First-principles data

## monoclinic PbCu$_{2}$F$_{6}$ (C2/m)
r2SCAN results
nearest-neighbour Cu–F distance: 1.89 Å
nearest-neighbour Pb–F distance: 2.45 Å